Simulation summary

DFT (r2SCAN) gives LaC2 (lanthanum dicarbide) in C2/c, monoclinic a field gradient Vzz (La) of 6.09 ×10²¹ V/m², a field gradient's asymmetry (La) of 0.45, a quadrupole coupling size (La) of 30.3 MHz, a highest NQR line (La) of 6.36 MHz, a field gradient Vzz (C) of -5.97 ×10²¹ V/m² and a field gradient's asymmetry (C) of 0.06. hybrid DFT (HSE06) gives LiSb3O4Cl2 in Amm2, orthorhombic (+3% biaxial strain in (100), no Poisson relaxation) a lowest optical phonon at the zone centre (negative if imaginary) of 35.85 cm⁻¹.